Simulation summary

[PBE] PrCr2Sb in I4_1/amd, tetragonal: unit cell volume = 726.1 Å³, number of formula units Z = 8
[PBEsol] TaV5Rh2 in P-4m2, tetragonal: unit cell volume = 110.3 Å³, number of atoms in the cell = 8, volume per atom = 13.79 Å³
[r2SCAN] CaYRhGe2 in C2/m, monoclinic: unit cell volume = 421.2 Å³, number of atoms in the cell = 20
[r2SCAN] brannerite-type MgV2O6: unit cell volume (Z = 2) = 201.1 Å³, volume per atom = 11.17 Å³